Q: What does r²SCAN shifted to the HSE06 gap give for rhombohedral Tl$_{6}$TeO$_{6}$ [R$\bar{3}$]?
A: The calculated absorption onset energy minus bandgap is 0.14 eV, the direct optical absorption onset E$_{onset}$ at 10 μm⁻¹ is 2.97 eV, the optical absorption coefficient for vertical transitions at a wavelength of 589 nm is 0.00 per μm and the ideal PCE at 0.5 μm absorber thickness (direct transitions only) is 9.4 %.

Q: What does r2SCAN meta-GGA give for monoclinic In$_{2}$Au$_{3}$Pt [C2/m]?
A: The NN Pt–In separation is 2.72 Å and the minimum Au–Au interatomic distance is 2.83 Å.